Calculated properties

r²SCAN predicts that Ti8FeZn3 (space group P4/mmm, #123) has an interband ε2 at 3 eV of 15 and an interband ε2 at 5 eV of 6.3.
r²SCAN predicts that Mg4TiN4 (space group P-1) has a mean polar LO phonon energy of 80 meV.
r2SCAN with HSE06 band edges predicts that an In_i center in YIn3S6 (space group P21/m, #11) (in the growth that favours it most) (remark: further charges may be stable) has a formation energy for EF in the middle of the band gap of 0.29 eV.
r2SCAN+U predicts that NiSeO3·2H2O (space group P21/c, #14) has an E above hull of 0.0 meV per atom and a ρ of 3.53 g/cm3. In the lab, it shows a density of 3.51 g/cm³ (ahlfeldite, calculated from X-ray cell).
r²SCAN predicts that Mg3PdZn (space group C2/m) has a shortest interatomic distance of 2.619 Å.
r²SCAN gives beta-CeS2 an interband ε2 at 0.5 eV of 0.94, an interband ε2 at 0.75 eV of 0.87, an interband ε2 at 1 eV of 1.9, an interband ε2 at 1.25 eV of 0.59, an interband ε2 at 1.5 eV of 0.63 and an interband ε2 at 2 eV of 0.97.
r2SCAN+rVV10 with HSE06 band edges predicts that a V_Ga center in CaGa2Se4 (space group I422, #97) has an E(3-/2-) - E_VBM of 1.68 eV and an E_CBM - E(3-/2-) of 0.94 eV.
HISS predicts that LaRhGa4SiGe (space group P4mm, #99) has a cell volume per atom of 18 Å3/atom.
r2SCAN with spin–orbit coupling gives Cu2As4S3Cl2 (space group P21/m, #11) a hole-band spin splitting of 0.00 meV, a VB spin-splitting coefficient α of 0.00 eV Å, a spin splitting of the conduction band of 0.00 meV and a conduction-band spin-splitting coefficient α of 0.00 eV Å.
r²SCAN gives Mg2Ag2Bi (space group P4/mbm, #127) a bandwidth of hyperbolic dispersion of 0.00 eV and a mean interband ε″ (800–2500 nm) of 41.
G₀W₀@r2SCAN predicts that C11b Ti2Pd (start: r²SCAN) has a Fermi-level renormalisation factor Z from single-shot GW on r²SCAN of 0.67, a G0W0 band narrowing at the Fermi level (r2SCAN starting point) of 2 % and an occupied quasiparticle bandwidth from one-shot GW on r2SCAN of 7.36 eV.
HSE06 predicts that BaTiTeO6 (space group P-31c, #163) has an optical dielectric constant of 3.50, a refractive index of 1.87, an optical anisotropy Δn of 0.222, an optical reflectivity at photon energies below Eg of 0.092 and an electronic polarizability αe of 14.8 Å³ per formula unit.
PBEsol gives chalcostibite CuSbS2 (-2.4% biaxial strain in the (001) plane, other dimensions held) a lowest zone-center optical phonon frequency (negative if imaginary) of 27.63 cm⁻¹.
r2SCAN+U+rVV10 shifted to the HSE06 gap gives MnVBr4 (space group P2/m, #10) a direct-transition absorption onset at α = 1 × 10⁴ cm⁻¹ of 4.08 eV, a calculated energy difference ΔE (absorption onset minus band gap) of 0.16 eV, a direct-transition absorption onset at α = 10 × 10⁴ cm⁻¹ of 5.31 eV, a 589 nm absorption coefficient due to k-conserving transitions of 0.00 per μm and a theoretical maximum power conversion efficiency of a 0.5 μm thick solar cell from direct absorption of 0.0 %.
r²SCAN predicts that CaIrGa (space group Pnma, #62) has a ρλ along the worst axis of 25.3 ×10⁻¹⁶ Ω m².
RPBE gives the (110) surface of CsCl-type LaZn (space group Pm-3m) a RPBE-calculated adsorption energy E_ads for OH of -1.78 eV, a ΔE_Cl (RPBE) of -2.44 eV and a ΔE_Cl* − ΔE_OH* from RPBE of -0.657 eV.
HSE06 gives Ca3Zr2SnN6 (space group C2/m) a calculated minimum direct energy gap of 2.53 eV, a bandgap calculated with spin–orbit coupling (SOC) of 2.02 eV and a calculated Eg^dir (with SOC) of 2.53 eV.
r2SCAN+U gives MgNi2O3 (space group P-3m1, #164) a constant-volume specific heat capacity at 298 K of 0.616 J/(g K).
r²SCAN gives Ti2InN MAX phase an average Bader charge of Ti of 1.41 e, an average Bader charge of In of -0.87 e and an average Bader charge of N of -1.95 e.
QSGW gives orthorhombic CaHfO3 (space group Pnma) a smallest direct gap from quasiparticle self-consistent GW of 8.29 eV.
r²SCAN predicts that ZrTa3Al2C2 (space group P3m1) has a D(E) averaged from about 0.4 eV below to about 0.4 eV above EF of 0.307 states/eV per atom.
r2SCAN+rVV10 with independent particles and HSE06's gap, at long wavelengths gives tetragonal BaTiO3 (space group P4mm) an independent-particle birefringence Δn in the long-wavelength limit of 0.043 and a long-wavelength refractive index (IPA) of 2.25. In experiments on BaTiO3 (P4mm), the size of the birefringence is 0.097 (single crystal, at 450 nm) and the refractive index is 2.4 (perovskite).
r2SCAN+rVV10 gives the NaBiSe2 (10-14) surface (space group R-3m, #166) an E_vac − E_VBM of 5.0 eV.
r²SCAN gives Sc5CuAl4 (space group P4/mmm, #123) a plasma energy ħω_p of 3.24 eV, a root-mean-square Fermi velocity of 3.73 ×10⁵ m/s, a product of resistivity and mean free path of 19.7 ×10⁻¹⁶ Ω m², a minimum plasma frequency of 2.88 eV, a maximum plasma frequency of 3.41 eV and a product of resistivity and electron mean free path along the most favourable axis of 18.5 ×10⁻¹⁶ Ω m².